Simulation summary

## CaLaFeO4 [I4mm]
r2SCAN+U results
me* (∥ ab): 19 m₀
electron effective mass me* along the c direction: 6.2 m₀

## Cu3GeO2(PO4)2 [P2_1/m], T = 300 K
DFT-r2SCAN results
size of cubic forces relative to harmonic forces in per cent for classical thermal motion: 15

## RhS4 [P2_1/c]
r2SCAN+rVV10 results
elastic modulus c44: 40.2 GPa
elastic modulus c55: 6.2 GPa
elastic modulus c66: 3.2 GPa
elastic modulus c15: -2.5 GPa
elastic modulus c25: 1.3 GPa
elastic modulus c35: -1.0 GPa

## AgBSe2 [P-1]
r2SCAN+rVV10 results
Pugh ratio (K/G): 2.85
longitudinal wave speed cL: 2.44 km s⁻¹
vt: 1.19 km s⁻¹
Debye velocity: 1.34 km s⁻¹
Debye temperature: 140 K
minimum lattice thermal conductivity: 0.33 W m⁻¹ K⁻¹

## cubic ZnSe2(100) covered by fcc Au(100)
r2SCAN+rVV10 results
remark: this method failed a lab check: work of separation
interfacial work of separation: 0.828 J/m²

## Nb2RuNiSn2 [I-42d]
MS1 results
computed Eg^dir: 0.614 eV

## Li5InO4 [P2/m]
TPSS results
computed Eg^dir: 3.419 eV

## SrMo2O4 [I41/amd]
rSCAN results
largest local magnetic moment (spin contribution): 2.275 μB

## P [Pm]
r2SCAN+rVV10 results
electron effective mass at 20° from [101]: 0.28 m₀
electron effective mass at 13° from [10−1]: 1.7 m₀
me*[010]: 5.8 m₀
measured: P (black phosphorus, Cmce): electron mass = 0.38 m_e (single crystal, cyclotron mass, field perpendicular to ab plane, 10.4 meV, cyclotron resonance)

## AlVMoO7 [Pnma]
DFT-r2SCAN results
1D u_rms(Al) at 298 K: 0.074 Å
1D u_rms(V) at 298 K: 0.080 Å
1D u_rms(Mo) at 298 K: 0.070 Å
1D u_rms(O) at 298 K: 0.111 Å

## Na2AcLaSe4 [P2/m]
DFT-r2SCAN results
lowest q = 0 optical phonon frequency ν_opt (minus sign if imaginary): 47.48 cm^-1
direction-averaged optical dielectric constant: 5.130
static refractive index n(0) averaged over directions: 2.265

## LaRhIr2Ga4 [R-3m]
DFT-r2SCAN results
5d-projected electron count per Ir site in the occupied bands: 8.1
occupied Ir 5d band center relative to the Fermi level: -2.80 eV
4s-projected electron count per Ga site in the occupied bands: 1.0
occupied Ga 4s band center relative to the Fermi level: -7.17 eV
4p-projected electron count per Ga site in the occupied bands: 2.1
occupied Ga 4p band center relative to the Fermi level: -3.84 eV

## ZnCr2F12 [P-1]
r2SCAN+U+rVV10 results
vibrational free energy F_vib at T = 50 K: 60 meV/atom
vibrational free energy F_vib at T = 100 K: 58 meV/atom
vibrational free energy F_vib at T = 200 K: 46 meV/atom
vibrational free energy F_vib at T = 298 K: 26 meV/atom
vibrational free energy F_vib at T = 600 K: -73 meV/atom
vibrational free energy F_vib at T = 1000 K: -259 meV/atom

## Ag8TeSe2 [Cm]
DFT-r2SCAN results
EFG tensor eigenvalue Vzz for Te: -8.54 ×10²¹ V/m²
EFG asymmetry parameter η at the Te site: 0.75
EFG tensor eigenvalue Vzz for Se: 13.1 ×10²¹ V/m²
EFG asymmetry parameter η at the Se site: 0.94

## Y3RuO7 [Amm2]
DFT-r2SCAN results
1D u_rms(Y) at 298 K: 0.076 Å
1D u_rms(Ru) at 298 K: 0.059 Å
1D u_rms(O) at 298 K: 0.095 Å

## CaAl2As2O7 [R32], (10-11)-oriented surface, terminated by a half layer of Ca, with O beneath, from the bulk band edges
DFT-r2SCAN results
surface EA: 1.14 eV

## MnMo2F12 [P-1]
r2SCAN+U+rVV10 results
mean local plus induced spin moment per Mn atom: 5 μB
mean local plus induced spin moment per Mo atom: 1 μB

## h-BN, hydrogen–carbon defect pair (H_i–C_B)
DFT-HSE06 results
remark: shallow levels aren't counted
most positive stable net charge: 2 e
min. stable charge state: 0 e

## RbV(SO4)2 [R-3]
r2SCAN+U results
averaged Rb self-IFC: 31 N/m
averaged V self-IFC: 326 N/m
averaged S self-IFC: 1208 N/m
averaged O self-IFC: 366 N/m

## Ga4AlSb5 [R3m], manganese replacing gallium, at (0, 0, 0.2), Wyckoff 3a
r2SCAN+rVV10 with HSE06 band edges results
(0/-1) acceptor level above the valence band: 0.02 eV
(0/-1) acceptor level below the conduction band: 0.94 eV

## Ba3GaAlSn2 [Imm2]
DFT-HSE06 results
mean density of states in a window of roughly ±0.2 eV centred on EF: 0.285 states/eV per atom
Voigt–Reuss–Hill shear modulus: 22.65 GPa
E_Hill: 55.33 GPa
isotropic Poisson ratio (VRH): 0.221
polycrystalline longitudinal sound velocity: 3.564 km s⁻¹
transverse elastic wave velocity in the polycrystal: 2.132 km s⁻¹

## C4H4CdCl2N6 [C2/c]
r2SCAN+rVV10 shifted to the HSE06 gap results
direct absorption onset at α = 1 μm⁻¹: 5.69 eV
computed onset–gap separation (E_onset − E_gap): 0.23 eV
direct absorption onset at α = 10 μm⁻¹: 6.21 eV
direct optical absorption coefficient α at λ = 589 nm: 0.00 per μm
limiting efficiency of a 0.5-micrometre-thick solar cell based on the direct absorption spectrum: 0.0 %

## Dy3FeGaS7 [P6_3]
r2SCAN and HSE06 results
frequency of the strongest IR mode: 198 cm^-1
IR intensity of the most intense mode: 1864 km/mol
sum of IR intensities: 5277 km/mol
wavenumber of the highest-lying longitudinal polar phonon: 405 cm^-1

## Ra2CmOsO6 [Fm-3m]
DFT-r2SCAN results
average volume of radium atoms by Bader partitioning: 25.6 Å3
Bader basin volume averaged over Cm sites: 16.1 Å3
average volume of osmium atoms by Bader partitioning: 10.7 Å3
average volume of oxygen atoms by Bader partitioning: 13.2 Å3

## LaPd2Al2 [I4/mmm]
DFT-r2SCAN results
Pd–Al nearest-neighbor distance: 2.51 Å
La–Pd nearest-neighbor distance: 3.38 Å

## Ca2SbI [R-3m]
DFT-PBEsol results
E_f: -1.34 eV/atom

## Ba6IrPt [R-3]
DFT-r2SCAN results
computed band gap Eg: 0.00 eV

## crystalline Cu3Pd gate on Al2O3, interfacial oxygen 7 nm⁻²
DFT-r2SCAN results
remark: a learned potential made the glass
work function of the metal surface exposed by separating the interface: 5.957 eV
work of separation W_sep without relaxation: 2.353 J/m²

## Ba2Ta5O9 [P4/mmm]
DFT-r2SCAN results
bulk modulus: 208 GPa

## LiCe2Br8 [C2/m]
r2SCAN+rVV10 results
mean atomic volume: 29.1 Å3/atom

## La8ZnIn3 [Cmc21]
DFT-r2SCAN results
mean Bader effective charge QB of La: 0.87 e
mean Bader effective charge QB of Zn: -1.61 e
mean Bader effective charge QB of In: -1.79 e

## AgPd2O3 [P-3m1]
DFT-r2SCAN results
E_f: -0.43 eV/atom